First-principles data

SbSe (Cmce), scheme: MBD-FI, parts: layers / HSE06+MBD-FI (on r²SCAN+D4's structures) / E_exf (HSE06+MBD-FI): 26.5 meV/Å²